Calculated properties

We ran r²SCAN on chalcopyrite AgGaTe2 (-2.25% uniaxial deformation along [110], cell otherwise fixed) and found that its min. optical phonon freq. at Γ (imag. as negative) is 27.71 cm^-1.

When Ca2NiPtGa (space group No. 44) (pressurized to 4.5 GPa) is calculated with MACE-MPA-0 (machine-learned potential), the min. optical phonon freq. at Γ (imag. as negative) is 93.79 cm^-1.

When D022 NbNi3 (-1% [001] uniaxial strain) is calculated with PET-OMat-S (machine-learned potential), the min. optical phonon freq. at Γ (imag. as negative) is 176.8 cm^-1.

When MgYCu2 (space group No. 194) is calculated with PET-OMat-S (machine-learned potential), the min. optical phonon freq. at Γ (imag. as negative) is 77.13 cm^-1.

When SnZrBr6 (space group No. 148) is calculated with PET-OMAD-S (machine-learned potential), the min. optical phonon freq. at Γ (imag. as negative) is 39.32 cm^-1.

We ran PBEsol on Ti4Ta4CrMo (space group No. 2) ((001)-plane biaxial strain: -3.6%, cell clamped out of plane) and found that its min. optical phonon freq. at Γ (imag. as negative) is 103.7 cm^-1.

When Sc2GaAlN4 (space group No. 12) is calculated with PET-OMat-S+D3(BJ) (machine-learned potential), the min. optical phonon freq. at Γ (imag. as negative) is 149.4 cm^-1.

We ran N12 on InGa5As3Sb3 (space group P3m1) (+2.4% biaxial strain in the (0001) plane) and found that its min. optical phonon freq. at Γ (imag. as negative) is 33.87 cm^-1.

We ran SOGGA on MgZrZn2 (space group P4/mmm) and found that its min. optical phonon freq. at Γ (imag. as negative) is 127.9 cm^-1.

When Pb5Se4Te (space group No. 166) (pressurized to 6 GPa) is calculated with PBEsol, the min. optical phonon freq. at Γ (imag. as negative) is 40.85 cm^-1.

We ran r²SCAN+D3(BJ)-ATM on Ba4B2O6BrCl (space group No. 156) and found that its min. optical phonon freq. at Γ (imag. as negative) is 52.32 cm^-1, its orientationally averaged electronic relative permittivity ε_r,∞ is 3.029, its static refractive index n(0) averaged over directions is 1.740 and its refractive index difference n_e − n_o is -0.049.

We ran HSE06 on HfAu2Ga (space group No. 123) and found that its min. optical phonon freq. at Γ (imag. as negative) is 41.08 cm^-1.

When SiTe2F5 (space group C2/m) is calculated with rVV10, the min. optical phonon freq. at Γ (imag. as negative) is -254.7 cm^-1.

We ran PET-OMat-S (machine-learned potential) on fluorite-type LuH2 (under +1.5% shear between [001] and [110]) and found that its min. optical phonon freq. at Γ (imag. as negative) is 962.9 cm^-1.

We ran PBEsol on YScIn2N4 (space group No. 10) and found that its min. optical phonon freq. at Γ (imag. as negative) is 106.0 cm^-1, its orientationally averaged electronic relative permittivity ε_r,∞ is 9.073, its Tr(κ_L)/3 at 300 K is 7.483 W m-1 K-1, its mean κ_lat of the monoisotopic crystal at T = 300 K is 7.486 W m-1 K-1 and its static refractive index n(0) averaged over directions is 3.012.

We ran r²SCAN on stannite-type CuMn2InSe4 ((001)-plane biaxial strain: -2.25%, cell clamped out of plane) and found that its min. optical phonon freq. at Γ (imag. as negative) is 52.27 cm^-1.

When Pb2Cd2S3Te (space group No. 6) is calculated with HSE06, the min. optical phonon freq. at Γ (imag. as negative) is 25.96 cm^-1.

When Mg3BN3 (space group No. 123) is calculated with r²SCAN, the min. optical phonon freq. at Γ (imag. as negative) is 152.2 cm^-1, the Tr(κ_L)/3 at 300 K is 17.05 W m-1 K-1, the lattice thermal conductivity perpendicular to the c axis at 300 K is 18.75 W m-1 K-1 and the mean κ_lat of the monoisotopic crystal at T = 300 K is 17.58 W m-1 K-1.

When MgCd4ZnTe6 (space group No. 156) is calculated with r²SCAN, the min. optical phonon freq. at Γ (imag. as negative) is 19.46 cm^-1, the Tr(κ_L)/3 at 300 K is 3.818 W m-1 K-1, the lattice thermal conductivity perpendicular to the c axis at 300 K is 4.175 W m-1 K-1 and the mean κ_lat of the monoisotopic crystal at T = 300 K is 3.887 W m-1 K-1.

When AlBN2 (space group No. 31) (pressurized to 16 GPa) is calculated with r²SCAN, the min. optical phonon freq. at Γ (imag. as negative) is 298.7 cm^-1, the Tr(κ_L)/3 at 300 K is 119.4 W m-1 K-1 and the mean κ_lat of the monoisotopic crystal at T = 300 K is 122.8 W m-1 K-1.

We ran r²SCAN on Al2CO (space group No. 166) ((11-20)-plane biaxial strain: +1%) and found that its min. optical phonon freq. at Γ (imag. as negative) is 150.4 cm^-1.

When Hf2WN3 (space group No. 71) is calculated with HSE06, the min. optical phonon freq. at Γ (imag. as negative) is -114.9 cm^-1.

We ran PBEsol on In3Al5P6Sb2 (space group No. 160) and found that its min. optical phonon freq. at Γ (imag. as negative) is 23.91 cm^-1.

We ran SevenNet-0 (machine-learned potential) on Sr2MnO3 (space group Immm) (-0.5% uniaxial strain along [010]) and found that its min. optical phonon freq. at Γ (imag. as negative) is 67.45 cm^-1.